DFT results

With SG4, we obtain for a substitutional Mg impurity at the Ag site in Zn2AgSc (F-43m, No. 216) (1-in-8 replacement) (remark: doubtful: it includes the strain energy of another functional's geometry) a substitutional energy of 0.4 eV.